Within r2SCAN+rVV10, tetragonal Rb3TlAt4 (space group I4/mmm) is found to have an energy above the convex hull of 12 meV atom⁻¹, a density of 5.42 g/cc and an E_form (SOC) of -1.150 eV per atom.
Within DFT-r2SCAN, skutterudite cobalt triarsenide is found to have a phonon band centre of 216 cm⁻¹, a Debye temperature from the mean phonon frequency of 414 K, a width of the widest forbidden frequency range between phonon bands of 0 cm⁻¹, a zero-point energy of 40.2 meV atom⁻¹ and a mass-specific isochoric heat capacity at 298 K of 0.319 J g⁻¹ K⁻¹.
trigonal Sc4In2CN (space group P-3m1) was studied in DFT-r2SCAN, where its spectral reflectance R(λ) at 450 nm equals 41 %, its spectral reflectance R(λ) at 550 nm equals 47 %, its spectral reflectance R(λ) at 633 nm equals 53 % and its spectral reflectance R(λ) at 650 nm equals 53 %.
tetragonal ScHf5Si4 (space group P4/m) was studied in DFT-r2SCAN, where its magnetic moment equals 0.08 μB/atom.
monoclinic ordered AlP0.5Sb0.5 (space group C2/m) was studied in HSE12s, where its wavenumber of the lowest-lying optical phonon at the Brillouin zone centre (negative if imaginary) equals 107.1 cm⁻¹.
Within r2SCAN + SOC, holes in BaAu2Te2 (space group I41/amd) is found to have a Seebeck coefficient (1e+18 cm⁻³ doping, 300 K) of 488 μV K⁻¹, a Seebeck coefficient (1e+19 cm⁻³ doping, 300 K) of 293 μV K⁻¹, a Seebeck coefficient (1e+20 cm⁻³ doping, 300 K) of 125 μV K⁻¹ and a Seebeck coefficient (1e+21 cm⁻³ doping, 300 K) of 36 μV K⁻¹.
Within DFT-r2SCAN, NdPd2Si (space group Pnma) is found to have an E_f of -0.94 eV per atom.
Within DFT-HSE06, orthorhombic Pb2CdSnTe4 (space group Cccm) (ε_[100] = -1.6%, uniaxial) is found to have a calculated electronic band gap of 0.00 eV.
Within r2SCAN+rVV10, triclinic C12H16O4 (space group P-1) is found to have an average QTAIM charge of C of 0.33 e, an average QTAIM charge of H of 0.05 e and an average QTAIM charge of O of -1.20 e.
Within DFT-r2SCAN, tetragonal Mg4Ga2N (space group I41/amd) is found to have a lightness (L*) of 80, a color coordinate a* of -2, a CIELAB yellow-blue coordinate b* of -3 and a CIELAB chroma of 3.
rhombohedral LiVCl6 (space group R-3) was studied in a fit to the RPA's screening (on r2SCAN's bands), where its reciprocal screening length equals 1.22 Å⁻¹.
Within DFT-r2SCAN, tetragonal Sr2NiScPO3 (space group P4/nmm) is found to have a reflectance dip wavelength of 480 nm and a reflectivity at the bottom of the spectral dip of 13 %.